DFT results

Formula  Symmetry  System  Method  Result
ZrCl4  P2/c  conduction-band electrons  HSE06+SOC  Seebeck coefficient at 600 K (doping 1e+18 per cm³) -790 μV/K; Seebeck coefficient at 600 K (doping 1e+19 per cm³) -592 μV/K; Seebeck coefficient at 600 K (doping 1e+20 per cm³) -394 μV/K; Seebeck coefficient at 600 K (doping 1e+21 per cm³) -198 μV/K
MgPd5Sb  P4/mmm  -  r2SCAN  interband ε2 (0.5 eV) 30; interband ε2 (0.75 eV) 22; interband ε2 (1 eV) 27; interband ε2 (1.25 eV) 47; interband ε2 (1.5 eV) 34; interband ε2 (2 eV) 20